Computed values

1. CoNiCuF6 [C2/c, monoclinic]: r2SCAN+U G-modulus 34.0 GPa, Young's modulus of elasticity 91.3 GPa, Poisson ratio 0.34, density 4.85 g cm⁻³, bulk modulus −V(∂P/∂V) 93.8 GPa, universal elastic anisotropy (A_U) 0.40